Calculated properties

We ran PET-MAD-S 1.6 (machine-learned potential) on Ti4CdCu in Cmmm (remark: doubtful: the cell and its end members may not have kept one structure) and found that its energy of mixing from Ti2Cu and Ti2Cd in the I4/mmm structure is 59.41 meV/atom.